DFT results

We ran PET-MAD-S 1.6 (machine-learned potential) on GeC5 (space group P3m1) and found that its unit cell volume is 45.54 Å³ and its number of formula units Z is 1. When tetragonal KSr2NbS5 (space group I4/mcm, no. 140) is calculated with r2SCAN, the unit cell volume (36 atoms) is 949.7 Å³.